{"formula": "sulvanite copper niobium sulfide", "xc": "G0W0 with the Bethe-Salpeter equation (from r²SCAN)", "remark": "estimated for the indirect exciton, with the direct one at 2.39 eV", "calculated G0W0+BSE optical gap [eV]": 2.00}
{"formula": "Hg2WO4", "sg": "C2/c", "xc": "DD-r²SCANH with spin-orbit coupling", "smallest vertical gap relative to the band gap E_g, both from DD-r2SCANH [eV]": 0.14}
{"formula": "tetragonal TiTaC2", "sg": "I41/amd, no. 141", "xc": "r²SCAN", "electronic density of states near the Fermi level (within about 0.2 eV) [states/eV per atom]": 0.275}
{"formula": "cubic CdCo3S4", "sg": "P-43m, no. 215", "xc": "r²SCAN", "maximum local magnetic moment [μB]": 2.32, "saturation magnetic polarisation J_s [T]": 0.00, "energy advantage of parallel spin alignment over the best alternative arrangement [meV per magnetic atom]": -133}
{"formula": "tetragonal SrBiS2F", "sg": "P4/nmm, no. 129", "case": "atomically thin sheet, 2-layer stack", "xc": "rev-vdW-DF2", "cleaving energy [J/m^2]": 0.56}
{"formula": "Sr4H4I3Br", "sg": "P4mm", "xc": "DD-r²SCANH with spin-orbit coupling", "calculated bandgap energy [eV]": 5.19}
{"formula": "NaBiTe2O8", "sg": "C2", "xc": "GGA-PBEsol", "average volume per atom [Å³ per atom]": 13.4}
{"formula": "orthorhombic SrCd4", "sg": "Imma, no. 74", "xc": "r²SCAN", "mass density [g/cc]": 6.76, "energy relative to the most stable decomposition products [meV atom⁻¹]": 82, "cohesive energy per atom [eV per atom]": 1.42, "Fermi-level density of states [per eV per atom]": 0.46}
{"formula": "tetragonal InAlP2", "sg": "P-4m2, no. 115", "xc": "vdW-DF-C09", "directional harmonic mean hole mass ⟨1/m_h*⟩⁻¹ [m0]": 0.253}
{"formula": "tetragonal caesium sulphide (Cs2S)", "sg": "P42/mnm, no. 136", "case": "without spin polarization", "xc": "r²SCAN+rVV10", "mass density [g/cc]": 3.10, "cohesive energy per atom [eV per atom]": 2.66, "measured": "Cs2S (Pnma): density 4.19 g/cm³ (direct density measurement), cohesive energy 191 kcal/mol (298 K)"}
{"formula": "high-temperature monoclinic bismuth(III) phosphate", "xc": "r²SCAN", "E_f [eV per atom]": -2.09, "measured": "BiPO4 (monoclinic, P21/c): formation enthalpy -1173 kJ/mol"}
{"formula": "rhombohedral ZnCoSi2O6", "sg": "R3, no. 146", "xc": "r²SCAN+U", "maximum local magnetic moment [μB]": 2.53, "saturation magnetic polarisation J_s [T]": 0.00, "energy advantage of parallel spin alignment over the best alternative arrangement [meV per magnetic atom]": -15}
{"formula": "tetragonal TlHgBr3", "sg": "P4/mmm, no. 123", "xc": "r²SCAN+rVV10", "average volume per atom [Å³ per atom]": 30.5}
{"formula": "tetragonal MnIrPt", "sg": "P4mm, no. 99", "xc": "r²SCAN", "mass density [g/cc]": 16.93, "energy relative to the most stable decomposition products [meV atom⁻¹]": 86, "cohesive energy per atom [eV per atom]": 5.77, "Fermi-level density of states [per eV per atom]": 0.49}
{"formula": "orthorhombic TiMo", "sg": "Imma, no. 74", "xc": "r²SCAN", "magnetic moment [μ_B/atom]": 0.00}
{"formula": "LaSCl", "sg": "P4/nmm", "xc": "GGA-PBEsol", "remark": "without LO-TO splitting", "highest optical phonon frequency at Γ [cm-1]": 293}
{"formula": "fcc iridium", "sg": "Fm-3m, no. 225", "case": "+3.6% shear deformation between [001] and [110]", "xc": "SevenNet-l3i5 (machine-learned potential)", "E_strain [meV atom⁻¹]": 9.563, "shear stress τ [GPa]": 5.849}
{"formula": "Cs4HfS4", "sg": "P-421c", "xc": "GGA-PBE", "magnetic moment [μ_B/atom]": 0.00}
{"formula": "SrMgIn2O5", "sg": "Cmcm", "xc": "r²SCAN", "electron band mass [m0]": 0.31}
{"formula": "cubic caesium auride (CsAu)", "sg": "Pm-3m, no. 221", "xc": "AM05", "polycrystalline Poisson's ratio ν (Hill average)": 0.224, "polycrystalline longitudinal sound velocity [km/s]": 1.862, "polycrystalline shear wave velocity [km/s]": 1.110, "elastic Debye temperature θ_D [K]": 110.1, "measured": "Debye temperature 72 K (CsCl type, from Moessbauer data, at 1 bar, Au-197 Moessbauer)"}
{"formula": "triclinic La8O4Se7S", "sg": "P1, no. 1", "xc": "MACE-MPA-0 (machine-learned potential)", "bulk modulus [GPa]": 65}
{"formula": "rhombohedral Lu3O4Cl", "sg": "R-3m, no. 166", "xc": "GGA-PBE", "E_f [eV per atom]": -3.25}
{"formula": "zinc-blende CuCl", "sg": "F-43m", "xc": "LDA", "remark": "doubtful: it includes the strain energy of another functional's geometry", "E_f [eV per atom]": -0.54, "measured": "formation enthalpy -134.7 kJ/mol (zincblende, 298 K)"}
{"formula": "triclinic H2ZnSO5", "sg": "P-1, no. 2", "case": "ε_biax = -2.4% in the (100) plane", "xc": "GGA-PBEsol", "calculated minimum direct band gap [eV]": 4.593}